Computed values

Within r2SCAN+rVV10, Sr3Pd2Bi4 (#12) is found to have a density of states at the Fermi level with spin-orbit coupling of 0.18 per eV per atom.
AgRhTeO6 (#163) was studied in r2SCAN, where its density of states at the Fermi level with spin-orbit coupling equals 0.50 per eV per atom.
Within r2SCAN, Hf4AuZn3 (#25) is found to have a density of states at the Fermi level with spin-orbit coupling of 0.71 per eV per atom.
La5Au4In (#123) was studied in r2SCAN, where its density of states at the Fermi level with spin-orbit coupling equals 0.70 per eV per atom.